* InGaAs2(110)–Cu interface: r2SCAN with HSE06 band edges (remark: this method failed a lab check: a barrier's change between two contacts on one III–V crystal; this method failed a lab check: a barrier's change between two nitrides or other such compounds on Si or Ge) barrier height Φ_Bp 0.55 eV